DFT results

Be2Ge2AsP3 (C2) was studied in r²SCAN+rVV10, where its unit cell volume equals 286.7 Å³, its number of formula units Z equals 2 and its volume per atom equals 17.92 Å³.

Within DFT (LDA), MgZnO2 (Pna21) is found to have a unit cell volume of 186.3 Å³ and a number of formula units Z of 4.

Within MACE-MPA-0 (machine-learned potential), zirconium tungsten nitride (Zr4WN5) (#166) is found to have a unit cell volume (hexagonal axes, 30 atoms) of 356.0 Å³ and a volume per atom of 11.87 Å³.

Within DFT-r2SCAN, thallium silver oxide (TlAg3O3) (#13) is found to have a unit cell volume (14 atoms) of 223.9 Å³.

ruthenium zinc nitride (Ru3ZnN) (#221) was studied in DFT-PBE, where its unit cell volume (Z = 1) equals 64.21 Å³.

Sn2Te2S (#12) was studied in rVV10, where its unit cell volume (10 atoms) equals 299.2 Å³.

MgZn7O8 (Cm) was studied in DFT-r2SCAN, where its unit cell volume equals 377.9 Å³, its number of formula units Z equals 2 and its volume per atom equals 11.81 Å³.

Within DFT-PBEsol, GaSb (I-4m2) is found to have a unit cell volume (Z = 2) of 91.38 Å³.

Within DFT-r2SCAN, yttrium iron hydride (YFe2H5) (#129) is found to have a unit cell volume of 135.7 Å³ and a number of formula units Z of 2.

Within r²SCAN+rVV10, TlSbCl4 (#14) is found to have a unit cell volume of 702.0 Å³, a number of formula units Z of 4 and a volume per atom of 29.25 Å³.

zirconium tantalum carbide (ZrTaC2) (#227) was studied in DFT-PBEsol, where its unit cell volume (Z = 16) equals 751.4 Å³.

tantalum niobium germanide (TaNb2Ge) (#82) was studied in DFT-r2SCAN, where its unit cell volume equals 557.8 Å³, its number of formula units Z equals 8 and its volume per atom equals 17.43 Å³.

Within MACE-MPA-0 (machine-learned potential), Ti4TaV3Mn2 (Amm2) is found to have a unit cell volume of 288.6 Å³ and a number of formula units Z of 2.

the Y-Ni-Rh compound Y4NiRh3 (#6) was studied in DFT-r2SCAN, where its unit cell volume equals 167.2 Å³, its number of formula units Z equals 1 and its volume per atom equals 20.90 Å³.

BaHfSbP (#8) was studied in optPBE-vdW, where its unit cell volume equals 687.5 Å³ and its number of atoms in the cell equals 24.

Within SCAN+rVV10, GdZnSi (P-6m2) is found to have a unit cell volume (3 atoms) of 58.64 Å³.

Within PET-MAD-S 1.6 (machine-learned potential), SrNa2SiTe4 (I222) is found to have a unit cell volume of 537.5 Å³, a number of formula units Z of 2 and a volume per atom of 33.59 Å³.

Within SevenNet-0 (machine-learned potential), the Fe-Ni-Cu compound Fe2Ni3Cu (#123) is found to have a unit cell volume of 68.58 Å³, a number of formula units Z of 1 and a volume per atom of 11.43 Å³.

K2LiScI3Br3 (Cm) was studied in DFT-r2SCAN, where its unit cell volume equals 674.8 Å³ and its number of formula units Z equals 2.

cesium scandium gallium iodide (Cs2ScGaI6) (#148) was studied in r²SCAN+rVV10, where its unit cell volume (hexagonal axes, 30 atoms) equals 1278 Å³ and its volume per atom equals 42.59 Å³.

InBN2 (P-6m2) was studied in DFT (LDA), where its unit cell volume equals 44.17 Å³ and its number of formula units Z equals 1.

zinc silicide (ZnSi) (#62) was studied in PET-OMat-S (machine-learned potential), where its unit cell volume equals 136.4 Å³ and its number of formula units Z equals 4.

Within DFT-r2SCAN, Nb5CN4 (#187) is found to have a unit cell volume of 109.8 Å³ and a number of formula units Z of 1.

stannite Cu2CdSnTe4 was studied in DFT-r2SCAN, where its unit cell volume equals 481.5 Å³ and its number of atoms in the cell equals 16.

the Cu-Al-Sn compound Cu3Al2Sn (#38) was studied in PET-OMAD-S (machine-learned potential), where its unit cell volume equals 175.1 Å³ and its number of atoms in the cell equals 12.

gold indium antimonide (Au3InSb2) (#63) was studied in DFT-PBEsol, where its unit cell volume equals 545.6 Å³ and its number of atoms in the cell equals 24.

pyrochlore lutetium titanate was studied in SevenNet-0 (machine-learned potential), where its unit cell volume (Z = 8) equals 1012 Å³ and its volume per atom equals 11.50 Å³.

tetragonal lanthanum oxyfluoride (#129) was studied in PET-OMat-S (machine-learned potential), where its unit cell volume equals 98.04 Å³ and its number of atoms in the cell equals 6.

Within DFT-r2SCAN, LaAsTe (Pnma) is found to have a unit cell volume (Z = 4) of 346.5 Å³.

Ti5SiSb2 (#140) was studied in DFT-r2SCAN, where its unit cell volume (Z = 4) equals 552.6 Å³ and its volume per atom equals 17.27 Å³.

ZrTiNb2N4 (C2/m) was studied in PET-MAD-S 1.6 (machine-learned potential), where its unit cell volume (16 atoms) equals 173.8 Å³ and its volume per atom equals 10.86 Å³.

magnesium mercury zinc telluride (Mg2HgZn2Te5) (#160) was studied in DFT-PBE, where its unit cell volume (hexagonal axes) equals 987.9 Å³ and its number of atoms in the cell equals 30.